Crystal	Symmetry	Case	Functional	Remark	Result
monoclinic ULaRb2Te4	P2/m, monoclinic	-	r2SCAN+rVV10	-	effective valence band density of states (300 K) 1.3e+20 cm⁻³; splitting between the top valence band and the next same-spin band 0.04 eV; ΔE to VB top of opposite spin 1.50 eV
tetragonal PdZr2Hf	P4/mmm, tetragonal	nickel-for-palladium substitution, 1 in 8	SOGGA	doubtful: it includes the strain energy of another functional's geometry	substitution energy E_sub 0.7 eV